| Formula | Symmetry | System | measured | Functional | Remark | Result |
|---|---|---|---|---|---|---|
| Ba6Te5S | C2/m | - | - | r2SCAN+rVV10 | - | isochoric heat capacity CV at T = 50 K 181 J/(mol K); isochoric heat capacity CV at T = 100 K 259 J/(mol K); isochoric heat capacity CV at T = 200 K 288 J/(mol K); isochoric heat capacity CV at T = 298 K 294 J/(mol K); isochoric heat capacity CV at T = 600 K 298 J/(mol K); isochoric heat capacity CV at T = 1000 K 299 J/(mol K) |
| shandite Ni3Sn2S2 | - | - | density 6.97 g/cm³ (rhombohedral, calculated from X-ray cell) | DFT-r2SCAN | - | formation energy relative to the convex hull 1 meV/atom; E_coh per atom 4.16 eV per atom; DOS at the Fermi level 0.40 per eV per atom; γ_band 6.65 mJ/(mol K²); mass density 6.95 g/cm3; ΔEf with SOC -0.383 eV per atom |
| HfPtRhIn | F-43m | - | - | PBEsol+DMFT | - | Sommerfeld constant 5.420 mJ/(mol K²) |
| Ni5Al3 alloyed with Co at 3 of 15 Ni positions | - | - | - | DFT-r2SCAN | - | volume change relative to the constituent elements -10.4 %; formation enthalpy -0.499 eV/atom; energy above the convex hull of competing phases 0.035 eV/atom |
| Sr8Ag2P | C2/m | - | - | r2SCAN+rVV10 | - | formation energy relative to the convex hull 90 meV/atom; E_coh per atom 2.61 eV per atom; DOS at the Fermi level 0.63 per eV per atom; γ_band 16.3 mJ/(mol K²); mass density 3.21 g/cm3 |
| AgCu4CoSn2 | Pmm2 | ε_biax = -1% in the (010) plane | - | PBEsol+DMFT | - | Sommerfeld constant 24.640 mJ/(mol K²) |
| lead palladium oxide (PbPdO2) | Imma | - | - | DFT-r2SCAN | - | formation energy relative to the convex hull 0.0 meV/atom; E_coh per atom 4.08 eV per atom; DOS at the Fermi level 0.014 per eV per atom; γ_band 0.12 mJ/(mol K²); mass density 9.43 g/cm3; ΔEf with SOC -0.874 eV per atom |
| a-Ga0.32Si0.28W0.2Zn0.2Ox | - | - | - | r2SCAN+rVV10 | a learned potential made the glass | S_vib(300 K) 2.33 k_B per atom; zero-point energy 80.4 meV/atom |
| K7AuH5 | Cmcm | - | - | r2SCAN+rVV10 | - | formation energy relative to the convex hull 56 meV/atom; E_coh per atom 1.91 eV per atom; DOS at the Fermi level 0.29 per eV per atom; γ_band 8.8 mJ/(mol K²); mass density 2.34 g/cm3; ΔEf with SOC -0.221 eV per atom |
| niobium disulphide (NbS2) | C2/m | - | NbS2 (phase not stated): Sommerfeld coefficient 10.71 mJ/(mol K²) | PBEsol+DMFT | - | Sommerfeld constant 5.346 mJ/(mol K²) |
| MgHf | P4/nmm | - | - | DFT-r2SCAN | - | formation energy relative to the convex hull 0.0 meV/atom; E_coh per atom 4.04 eV per atom; DOS at the Fermi level 0.38 per eV per atom; γ_band 1.78 mJ/(mol K²); mass density 7.49 g/cm3; ΔEf with SOC -0.005 eV per atom |
| Zr4TiZn | Cmmm | - | - | PBEsol+DMFT | - | Sommerfeld constant 15.882 mJ/(mol K²) |